crystal  space group  system  method  remark  result
CoAsS (010) [Pca2_1] on a WO3 (001) [P4/nmm] substrate  -  -  r2SCAN+rVV10  -  work per unit area to separate the interface into two free surfaces 0.77 J m⁻²; shortest film–substrate distance 1.92 Å; potential step due to the interface dipole -0.66 eV
glassy Si0.63Ca0.14Zn0.12Zr0.11O1.74  -  -  r2SCAN+rVV10  a learned potential made the glass  harmonic specific heat at 100 K 0.256 J g⁻¹ K⁻¹; harmonic specific heat at 150 K 0.387 J g⁻¹ K⁻¹; harmonic specific heat at 200 K 0.492 J g⁻¹ K⁻¹; harmonic specific heat at 250 K 0.577 J g⁻¹ K⁻¹; harmonic specific heat at 300 K 0.646 J g⁻¹ K⁻¹; harmonic specific heat at 400 K 0.747 J g⁻¹ K⁻¹
barium thorium selenide (Ba3ThSe7)  Imm2, No. 44  -  MS2  -  heat of formation -1.8 eV atom⁻¹
Pt3Si/c-BN (110) interface  -  -  r2SCAN meta-GGA  -  interface energy per unit area 3.52 J m⁻²
Ca3BN3  P4/mmm, No. 123  V_B center  HSE06 hybrid DFT  -  ε(-2/-3) − E_v 1.20 eV; E_c − ε(-2/-3) 0.13 eV
C2H3AgClN  P2_1/m, No. 11  pressurized to 0.5 GPa  PET-OMat-S+D3(BJ) (machine-learned potential)  -  V/N 13 Å³ per atom
C5H18B9N  P-1, No. 2  -  r2SCAN + spin-orbit coupling  -  spin splitting ΔE_VB 0.00 meV; valence-band spin-splitting constant 0.00 eV Å; conduction-band spin splitting Δ_c 0.00 meV; conduction-band spin-splitting coefficient α 0.00 eV Å
Sr3Al3Ge2SbO14  P321  at 300 K  r2SCAN meta-GGA  -  lattice thermal conductivity along the a axis 2.0 W/m·K; phonon thermal conductivity along b 2.0 W/m·K; κ_L along c 2.8 W/m·K
La2IrAl3  P63/mmc  -  r2SCAN meta-GGA  -  reflectance at 450 nm 57 %; reflectance at 550 nm 57 %; reflectance at 633 nm 58 %; reflectance at 650 nm 58 %
Ba6Pd2As  C2/m  -  r2SCAN+rVV10  -  rigidity modulus 4.5 GPa; Young's modulus 12.1 GPa; Poisson's ratio σ 0.34; crystal density 4.28 g/cc; modulus of hydrostatic compression 12.3 GPa; A^U 7.8
Ba5Bi2O2  C2/m  -  r2SCAN + spin-orbit coupling  -  spin splitting ΔE_VB 0.00 meV; valence-band spin-splitting constant 0.00 eV Å; conduction-band spin splitting Δ_c 0.00 meV; conduction-band spin-splitting coefficient α 0.00 eV Å
lanthanum yttrium copper silicide (LaYCu2Si2)  P-3m1, No. 164  -  PET-MAD-S 1.6 (machine-learned potential)  -  lowest zone-centre optic mode frequency (negative when imaginary) 87.94 1/cm
gallium aluminum phosphide (GaAl3P4)  P-43m, No. 215  Cd_Al center  r2SCAN, against HSE06's band edges  -  donor ionization energy 2.11 eV; acceptor CTL w.r.t. VBM 0.26 eV; depth ΔE of the deepest defect level from the closer of E_c and E_v 0.26 eV
MgAl2O4 (100) [Fd-3m] on a RuAs2 (010) [Pnnm] substrate  -  -  r2SCAN+rVV10  -  shortest film–substrate distance 1.93 Å
amorphous Si94Ge6 oxide  -  -  r2SCAN+rVV10  a learned potential made the glass; the cells have voids; this method failed its lab check; its conductivities tend to be low  AF thermal conductivity at 300 K 0.898 W/m·K; thermal diffusivity a (T = 300 K) 0.557 mm²/s
Al2CO  R-3m, No. 166  (11-20) plane strained biaxially by +3%  r2SCAN meta-GGA  -  lowest zone-centre optic mode frequency (negative when imaginary) 133.6 1/cm
MgFeVMo3O14  P2_1, No. 4  -  r2SCAN+U  -  conduction-band effective mass 16.00 m_e
barium gadolinium palladium silicide (BaGdPd4Si4)  P4/mmm, No. 123  -  r2SCAN, with independent particles  -  k_film(193 nm) 1.69; thin-film refractive index (n) at λ = 193 nm 1.63; thickness for OD 3 at 193 nm 64 nm
ZnSe (110) [F-43m] deposited on ThO2 (110) [Fm-3m], lattice match 3  -  -  r2SCAN+rVV10 with HSE06 band edges  -  valence band discontinuity ΔE_v (positive if higher in ZnSe) 1.38 eV; conduction band discontinuity ΔE_c (positive if higher in ZnSe) -2.31 eV
WMo3Te4Se4  P3m1, No. 156  -  r2SCAN+rVV10  -  bulk modulus 45 GPa
stannite Cu2ZnSiTe4  I-42m  P on Si's site  HSE06 hybrid DFT  -  PL FWHM (300 K, electron capture, initial charge +1) 0.22 eV
CsRb2VCl6  P21/m  -  r2SCAN+U+rVV10  -  asymptotic Curie temperature -0.97 K
Hf2TeSe3  P-3m1, No. 164  -  r2SCAN+rVV10  -  rigidity modulus 22.8 GPa; Young's modulus 55.3 GPa; Poisson's ratio σ 0.21; crystal density 7.43 g/cc; modulus of hydrostatic compression 26.1 GPa; A^U 3.5
YIr4Ga6 intermetallic  P-6m2, No. 187  -  r2SCAN meta-GGA  -  ω_p 4.26 eV; rms electron group velocity at E_F 5.18 ×10⁵ m/s; electrical resistivity times electron MFP 15.5 ×10⁻¹⁶ Ω m²; minimum plasma frequency 3.07 eV; maximum Drude plasma frequency 5.96 eV; product of bulk resistivity and mean free path (ρ_0λ) along the optimal axis 8.62 ×10⁻¹⁶ Ω m²